Computed values

r2SCAN shifted to the HSE06 gap run on Pr2SiO4(CO3) (space group No. 2) (remark: 4f levels left out) finished: onset of direct absorption at 1 per μm = 6.65 eV, calculated onset above band gap = 0.35 eV, onset of direct absorption at 10 per μm = 7.35 eV, direct absorption at 589 nm = 0.00 per μm, efficiency of an ideal solar cell 0.5 μm thick by direct absorption = 0.0 %